Computed values

compound	space group	functional	remark	result
AuCrPt2Zn2	P4mm	GGA-PBE	-	unit cell volume 90.60 Å³; number of atoms in the cell 6
Fe3Li4O8	C2	r2SCAN+U	-	unit-cell volume 271.2 Å³; number of atoms in the cell 30
CCr2In	R3m	GGA-PBEsol	-	volume of the unit cell (hexagonal axes) 145.4 Å³; number of atoms in the cell 12; volume per atom 12.12 Å³
Mo3O11Tc	Cm	r2SCAN+U	-	unit cell volume (Z = 2) 452.1 Å³
GeS2Sc4	Cmcm	r2SCAN+rVV10	-	unit-cell volume (28 atoms) 539.0 Å³; volume per atom 19.25 Å³
InAlSe2	I4/mcm	PET-OMAD-S (machine-learned potential)	-	unit cell volume 395.8 Å³; number of formula units Z 4
Al3Te4	Fd-3m	PET-MAD-S 1.6 (machine-learned potential)	-	conventional cell volume (Z = 8) 1583 Å³
AlMoNb2	Ama2	PET-MAD-S 1.6 (machine-learned potential)	-	cell volume V 266.4 Å³; number of atoms in the cell 16
C3HfTi2	P-3m1	r²SCAN	-	volume of the conventional unit cell 65.64 Å³; number of formula units Z 1; volume per atom 10.94 Å³
Be2CdSe4Zn	P3m1	GAM	-	volume of the unit cell 183.6 Å³; number of formula units Z 1
Au3Pd3Sc	R-3	PET-MAD-S 1.6 (machine-learned potential)	-	unit cell volume (hexagonal axes) 701.3 Å³; number of formula units Z 6
Al3Ge3Ti10	P-62m	r²SCAN	-	unit cell volume (16 atoms) 263.4 Å³
Al6NbTi	Cmme	GGA-PBEsol	-	unit cell volume 500.9 Å³; number of atoms in the cell 32
Ag4AlCdIn2La2	P4mm	vdW-DF3-opt1	-	unit cell volume 231.6 Å³; number of formula units Z 1; volume per atom 23.16 Å³
Co4Mo3Ni5	P4/mmm	GGA-PBEsol	-	unit cell volume (Z = 1) 136.6 Å³
GeSSe	P21/c	HSE06+D3	-	unit cell volume (Z = 4) 293.6 Å³; volume per atom 24.47 Å³
CoFeNiPd	R3m	PET-OMat-S (machine-learned potential)	-	unit cell volume (hexagonal axes) 148.3 Å³; number of atoms in the cell 12
Cd2S3Se2Zn3	R3m	r²SCAN	-	cell volume (hexagonal axes) 691.8 Å³; number of atoms in the cell 30
K2Li2STe	P4mm	HSEsol+SOC	-	cell volume 149.4 Å³; number of atoms in the cell 6
BiCa2CrO6	P21/c	r2SCAN+rVV10	-	cell volume V 240.6 Å³; number of atoms in the cell 20
Ni3PtSi2	P-6m2	MACE-MPA-0 (machine-learned potential)	-	unit cell volume 72.96 Å³; number of atoms in the cell 6; volume per atom 12.16 Å³
FeGe3V4	I4/mcm	GGA-PBEsol	-	volume of the unit cell 418.0 Å³; number of formula units Z 4
Hf2Si4VZr	Pmm2	GGA-PBEsol	-	volume of the unit cell (Z = 1) 130.7 Å³
inverse perovskite GeOSr3	Pnma	r2SCAN+rVV10	-	cell volume (20 atoms) 509.2 Å³
CrHf2	C2/m	r²SCAN	-	cell volume V 220.0 Å³; number of atoms in the cell 12
Rb3PaS4	Cmmm	r2SCAN+rVV10	-	volume of the unit cell 499.0 Å³; number of formula units Z 2
Cr2AlC	C2/m	HSE	doubtful	unit cell volume (8 atoms) 101.3 Å³; volume per atom 12.66 Å³
Li3CuCl4	R3m	MACE-MPA-0 (machine-learned potential)	-	unit cell volume (hexagonal axes) 509.6 Å³; number of atoms in the cell 24
stannite-type Cu2GeTe4Zn	-	PET-OMat-S (machine-learned potential)	-	volume of the conventional unit cell 448.2 Å³; number of atoms in the cell 16
rhombohedral aluminum carbide	-	DFT-LDA	-	cell volume (hexagonal axes) 235.6 Å³; number of atoms in the cell 21
AsCu2La2O2Se	P4mm	r²SCAN	-	unit cell volume (8 atoms) 146.2 Å³
LuO7YZr2	Imma	GGA-PBEsol	-	cell volume (Z = 4) 560.7 Å³